Simulation summary

r²SCAN+rVV10 gives monoclinic Hg2ZnSe3 in Cc, no. 9 a Pugh's ductility index (B/G) of 3.37, a vl of 3.31 km/s, a transverse wave speed cT of 1.53 km/s, an average sound velocity of 1.72 km/s, a ΘD of 172 K and a theoretical minimum κL of 0.40 W m⁻¹ K⁻¹.
r²SCANh gives tetragonal CdZnSi2P4 in I-4, no. 82 a theoretical direct band gap of 2.18 eV, a mass per unit volume of 3.71 g cm⁻³ and a formation energy ΔEcp relative to the most competing phases of 13 meV atom⁻¹.
r2SCAN meta-GGA gives Ba2RhIrZn6 in R-3m a mean atomic volume of 22.2 A^3/atom.
HSE06 hybrid DFT gives tetragonal Mg2Sc2Ti in I4/mmm, no. 139 (+2.25% shear, axes [001] and [110]) a theoretical band-gap energy of 0.00 eV.
r²SCAN+U gives rhombohedral Sr5Cr5O14 in R-3m, no. 166 a mass per unit volume of 5.07 g cm⁻³.
r²SCAN+rVV10 gives non-crystalline 69.1In2O3·14.1SnO2·16.7ZnO (remark: a learned potential made the glass) a harmonic vibrational heat capacity per unit mass at 100 K of 0.168 J/g·K, a harmonic vibrational heat capacity per unit mass at 150 K of 0.243 J/g·K, a harmonic vibrational heat capacity per unit mass at 200 K of 0.300 J/g·K, a harmonic vibrational heat capacity per unit mass at 250 K of 0.340 J/g·K, a harmonic vibrational heat capacity per unit mass at room temperature of 0.369 J/g·K and a harmonic vibrational heat capacity per unit mass at 400 K of 0.404 J/g·K.
r²SCAN+U+rVV10 predicts that KMnBrCl2 in P4/mmm has a magnetization M of 0.00 μ_B/atom.
r2SCAN meta-GGA predicts that tetragonal Y5Rh2Bi in I4/mcm, no. 140 has an ωp of 2.24 eV, a square root of the mean-square Fermi velocity of 2.60 ×10⁵ m/s, an interconnect figure of merit ρλ of 28.2 ×10⁻¹⁶ Ω m², a plasma frequency along the direction where it is lowest of 2.19 eV, a Drude plasma energy (maximum over directions) of 2.26 eV and a resistivity–mean free path product along the best axis of 28.0 ×10⁻¹⁶ Ω m².
r2SCAN meta-GGA gives tetragonal Mg4IrAg3 in P4/mmm, no. 123 an ωp of 5.98 eV, a square root of the mean-square Fermi velocity of 9.31 ×10⁵ m/s, an interconnect figure of merit ρλ of 13.6 ×10⁻¹⁶ Ω m², a plasma frequency along the direction where it is lowest of 5.32 eV, a Drude plasma energy (maximum over directions) of 6.29 eV and a resistivity–mean free path product along the best axis of 12.3 ×10⁻¹⁶ Ω m².
r2SCAN meta-GGA predicts that tetragonal Mg2Pt8Sb in P4/mmm, no. 123 has an imaginary dielectric function ε2 (interband only) at 3 eV of 13 and an imaginary dielectric function ε2 (interband only) at 5 eV of 5.3.
r²SCAN+rVV10 predicts that rhombohedral In4SnGeS8 in R3m, no. 160 has a ΔHf of -0.56 eV atom⁻¹.
r²SCAN+rVV10 predicts that monoclinic TiV2S6 in C2/m, no. 12 has a theoretical band-gap energy of 0.00 eV.